triclinic tetrathiafulvalene (C6H4S4) was studied in r²SCAN+D3(BJ), where its cell volume (Z = 4) equals 792.5 Å³ and its volume per atom equals 14.15 Å³.
Within PBEsol0, KInH2 (Cmcm) is found to have a unit cell volume (Z = 4) of 336.1 Å³ and a volume per atom of 21.01 Å³.